Calculations on Ge2Sn4SiC [Amm2] (+1.6% uniaxial strain along [100]) with HISS yield a min. optical phonon freq. at Γ (imag. as negative) of 52.14 cm-1.

Calculations on CaAg4In2Ga [R-3m] with DFT (r2SCAN) yield a bare plasma frequency ω_pl of 6.08 eV, a v_F,rms of 9.26 ×10⁵ m/s, a figure of merit ρ_0λ of 12.6 ×10⁻¹⁶ Ω m², a ħω_p,min of 5.38 eV, a largest intraband plasma frequency of 6.40 eV and a ρλ product along the best axis of 11.4 ×10⁻¹⁶ Ω m².

Calculations on Sr2Mg5As3N2 [I4/mmm] with DFT (r2SCAN) yield an elastic tensor component C11 of 134 GPa, an elastic tensor component C12 of 55.7 GPa, an elastic tensor component C13 of 31.4 GPa, an elastic tensor component C33 of 114 GPa, an elastic tensor component C44 of 41.3 GPa and an elastic tensor component C66 of 70.8 GPa.

Calculations on C14H18CuMo4N10O13 [P-1] with r2SCAN+rVV10 yield an elastic tensor component C45 of 4.1 GPa, an elastic tensor component C46 of 1.7 GPa and an elastic tensor component C56 of -0.9 GPa.

With DFT (r2SCAN), we obtain for Nb2RhCu [P4/mmm] a density of states at the Fermi level of 0.71 per eV per atom.

With r2SCAN+rVV10 shifted to the HSE06 gap, we obtain for Rb3CeU2Se6 [C2/m] a n (λ = 589 nm, E at 11° to a) of 1.91, a principal refractive index at 589 nm (11° from b) of 1.92 and an index of refraction at 589 nm for light polarized perpendicular to the ab-plane of 2.26.

Calculations on Pb3GeO5 [P21] with DFT (r2SCAN) yield a nearest-neighbour bond length d(Ge–O) of 1.75 angstrom and a nearest-neighbour bond length d(Pb–O) of 2.20 angstrom.

With DFT (r2SCAN), we obtain for SrCa3Al8 [R3m] an absorptive part of the interband relative permittivity at 3 eV of 11 and an absorptive part of the interband relative permittivity at 5 eV of 4.6.